First-principles data

With rVV10, we obtain for bcc Ar a cell volume of 68.55 Å³ and a number of atoms in the cell of 2. Calculations on MoTiN (Imma) with WC yield a volume of the conventional unit cell of 142.6 Å³ and a number of atoms in the cell of 12. With DFT-LDA, we obtain for V3CrPt4 (I4/mmm) a cell volume V (16 atoms) of 213.5 Å³. With HSE, we obtain for cubic SnCsCl3 a volume of the conventional unit cell of 175.9 Å³ and a number of atoms in the cell of 5. Calculations on BeNaAs (P4/nmm) with r²SCAN yield a unit cell volume (Z = 2) of 103.3 Å³. With r2SCAN+D3(BJ), we obtain for Al2Sr (P4/nmm) a volume of the unit cell (Z = 2) of 154.4 Å³. With DFT-LDA, we obtain for AgH2AlCO5 (Imma) a cell volume of 378.3 Å³ and a number of atoms in the cell of 40. Calculations on Pt3Co3Ru3V2Ta (P-1) with HSEsol yield a unit cell volume of 153.4 Å³ and a number of atoms in the cell of 12. Calculations on SnZrSr2O6 (I4/m) with GGA-PBEsol yield a unit-cell volume (Z = 2) of 270.2 Å³ and a volume per atom of 13.51 Å³. With HSE, we obtain for In2Cu2TeS3 (C2) a unit cell volume of 377.1 Å³ and a number of formula units Z of 2. With r²SCAN, we obtain for VHfGe2 (P4/mmm) (remark: not the ground state; doubtful) a unit cell volume of 73.48 Å³ and a number of atoms in the cell of 4. With GGA-PBEsol, we obtain for Ni3AgLa2As4 (P-4m2) a cell volume of 175.3 Å³ and a number of formula units Z of 1.